{"formula": "monoclinic Ba4PtIr2O12", "sg": "C2/m", "xc": "r²SCAN", "unit cell volume [Å³]": 526.7, "number of formula units Z": 2, "volume per atom [Å³]": 13.86}
{"formula": "trigonal LaErAl4", "sg": "P-3m1", "xc": "r²SCAN", "unit cell volume [Å³]": 252.1, "number of atoms in the cell": 12}
{"formula": "rhombohedral Y4Te3", "sg": "R-3m", "xc": "PET-OMAD-S (machine-learned potential)", "cell volume V (hexagonal axes, Z = 3) [Å³]": 614.6}
{"formula": "tetragonal In4N2PAs", "sg": "I-4", "xc": "HSE06", "volume of the conventional unit cell (Z = 2) [Å³]": 325.9}
{"formula": "hexagonal NbSnS4", "sg": "P-6m2", "xc": "rev-vdW-DF2", "unit cell volume [Å³]": 123.9, "number of atoms in the cell": 6}
{"formula": "tetragonal tungsten silicide", "sg": "I4/mmm", "xc": "LAK", "conventional cell volume [Å³]": 81.30, "number of formula units Z": 2, "volume per atom [Å³]": 13.55}
{"formula": "hexagonal RhCo", "sg": "P-6m2", "xc": "PBE", "conventional cell volume (Z = 1) [Å³]": 25.65}
{"formula": "tetragonal Mg4S2TeSe", "sg": "P-4m2", "xc": "PET-OMat-S (machine-learned potential)", "unit cell volume [Å³]": 425.5, "number of formula units Z": 2}
{"formula": "orthorhombic TaW2", "sg": "Fmmm", "xc": "rev-vdW-DF2", "cell volume V [Å³]": 197.4, "number of formula units Z": 4}
{"formula": "rock-salt NbC", "sg": "Fm-3m", "xc": "MACE-MPA-0 (machine-learned potential)", "conventional cell volume [Å³]": 91.26, "number of formula units Z": 4}
{"formula": "hexagonal GdNi4B", "sg": "P6/mmm", "xc": "r²SCAN", "unit cell volume (Z = 2) [Å³]": 147.1, "volume per atom [Å³]": 12.26}
{"formula": "alpha-alane (aluminium hydride)", "xc": "r2SCAN+rVV10", "unit cell volume (hexagonal axes) [Å³]": 196.6, "number of atoms in the cell": 24}